First-principles data

Ga₂GeSe [I-42d, No. 122], (101) face, terminated by a half-occupied layer of Ga, with Se beneath, from the bulk band edges
functional: HSE06
surface ionization potential (IP): 5.11 eV

SrMgCo2F8 [P2/m], (011) surface, ending in half a plane of MgF2 over F, from the bulk band edges
functional: r²SCAN+U
surface ionization potential (IP): 6.80 eV

Na₃CuTe₂ [Pnma, No. 62], (101) face
functional: r²SCAN+rVV10
surface ionization potential (IP): 2.29 eV

CuAu-ordered GaAs₀.₅P₀.₅ [P-4m2, No. 115], (001) face, terminated by a half-occupied layer of Ga, with P beneath, from the bulk band edges
functional: r2SCAN
surface ionization potential (IP): 4.98 eV

hexagonal perovskite Ba₃MgRu₂O₉, (10-10) face, terminated by a half-occupied layer of Ba₂Mg₂, with O beneath, from the bulk band edges
functional: HSE06
surface ionization potential (IP): 4.64 eV

MoTlOI₄ [C2, No. 5], free-standing 2D crystal, 2-layer-thick film
functional: HSE06
remark: not the ground state
surface ionization potential (IP): 6.15 eV

RbKNaSb [F-43m], (110) surface, 11.5 Å film
functional: WC
surface ionization potential (IP): 2.14 eV

BaLaAgTe₃ [Cmcm, No. 63], (011) face, Ag-terminated, with Te beneath, from the bulk band edges
functional: HSE06
surface ionization potential (IP): 5.58 eV

Zn₃S₂Te [P3m1, No. 156], (11-20) face, 5.9 Å thick film
functional: PBEsol
surface ionization potential (IP): 5.64 eV

SrInClBr₂ [P2₁/m, No. 11], (010) face, 9.4 Å thick film
functional: PBEsol
surface ionization potential (IP): 5.63 eV

α-RuP₄ [P2₁/c, No. 14], (010) face, 7.0 Å thick film
functional: HSEsol
surface ionization potential (IP): 5.59 eV

TiSnPt₂Se₈ [Cm, No. 8], free-standing 2D crystal, 1 layer thick
functional: mBEEF
surface ionization potential (IP): 5.78 eV